{"compound": "Mg2GaSbTe2(11-20) surface", "space_group": "P3m1", "method": "r2SCAN+rVV10", "surface energy [J m-2]": 0.52}
{"compound": "YScTe3(010) surface", "space_group": "P21/m", "system": "4.2 Å film", "method": "HSE", "surface energy [J m-2]": 0.38}
{"compound": "Hg2Sn17(111) surface", "space_group": "Fd-3m", "method": "r2SCAN+rVV10", "surface energy [J m-2]": 0.54}
{"compound": "Zr2TiRh3(001) surface", "space_group": "Immm", "system": "21.9 Å film", "method": "SG4", "remark": "doubtful: it includes the strain energy of another functional's geometry", "surface energy [J m-2]": 1.71}
{"compound": "AgCuAl2S4(100) surface", "space_group": "I-42m", "system": "13.3 Å film", "method": "r²SCAN", "surface energy [J m-2]": 1.24}
{"compound": "PbSn2Po3(101) surface", "space_group": "I4/mmm", "method": "r2SCAN+rVV10", "surface energy [J m-2]": 0.44}
{"compound": "Nb2Co3Ge(10-10) surface", "space_group": "P63/mmc", "system": "no spin", "method": "GGA-PBEsol", "surface energy [J m-2]": 2.61}
{"compound": "Sr3RhTi2O9(10-10) surface", "space_group": "P-3m1", "system": "outermost layer half a layer of O, subsurface SrTiO, 2 O and SrRhO", "method": "r²SCAN", "surface energy [J m-2]": 1.22}
{"compound": "Nb3Ge(120) surface", "space_group": "P42/n", "method": "r²SCAN", "surface energy [J m-2]": 2.19}
{"compound": "Ag2GeTeS2(011) surface", "space_group": "Imm2", "method": "r²SCAN", "surface energy [J m-2]": 0.26}
{"compound": "MgCuP(10-10) surface", "space_group": "P63mc", "system": "10.2 Å film", "method": "r²SCAN", "remark": "doubtful: the cells may differ in a second way, such as a distortion that only some of them made, so their differences needn't come from the stated change", "surface energy [J m-2]": 1.04}
{"compound": "AgCd2AlS4(230) surface", "space_group": "Pmn21", "method": "r²SCAN", "remark": "perhaps lowered by a distortion", "surface energy [J m-2]": 0.44}
{"compound": "RbZnSn3(101) surface", "space_group": "Cmcm", "method": "r²SCAN", "surface energy [J m-2]": 0.39}
{"compound": "Ca6CBi2(10-11) surface", "space_group": "P-3m1", "method": "r²SCAN", "surface energy [J m-2]": 0.54}
{"compound": "Ba2AuCu(110) surface", "space_group": "Fm-3m", "system": "11.0 Å film", "method": "HSE", "remark": "doubtful: it includes the strain energy of another functional's geometry", "surface energy [J m-2]": 0.41}
{"compound": "VCo(111) surface", "space_group": "Pm-3m", "method": "r²SCAN", "surface energy [J m-2]": 3.11}